DFT results

Compound & Symmetry & Method & Result \\
\hline
A15 Nb$_{3}$Ga & Pm-3n & PET-MAD-S 1.6 (machine-learned potential) & unit cell volume (8 atoms) 139.1 Å³ \\
SrMgSn & Pnma & DFT (r2SCAN) & unit cell volume (Z = 4) 355.0 Å³ \\
Np3Ir3Ga8 & C2/m & DFT (r2SCAN) & unit cell volume 510.4 Å³; number of atoms in the cell 28; volume per atom 18.23 Å³ \\
Cs$_{2}$LiMoCl$_{6}$ & R-3 & r2SCAN+U+rVV10 & unit cell volume (hexagonal axes) 2472 Å³; number of formula units Z 9; volume per atom 27.47 Å³ \\
BaMg$_{5}$Au$_{2}$ & Immm & PET-OMAD-S (machine-learned potential) & unit cell volume 386.4 Å³; number of atoms in the cell 16 \\
WAs & P6$_{3}$mc & DFT (PBE) & unit cell volume (4 atoms) 69.96 Å³ \\
As3Al5N7P & P3m1 & DFT (PBEsol) & unit cell volume (16 atoms) 221.9 Å³ \\
Li$_{3}$SbO$_{4}$ & P2/c & r2SCANh & unit cell volume (Z = 2) 149.3 Å³ \\